When monolayer ZrSe2 on Ta(111) is calculated with r2SCAN+rVV10 (remark: the sheet didn't stay whole), the unrelaxed work of separation W_sep is 2.21 J/m^2, the vertical separation d_z at the interface is 1.77 Å, the contact work function is 3.78 eV and the vacuum level shift on adding the 2D layer is 1.27 eV.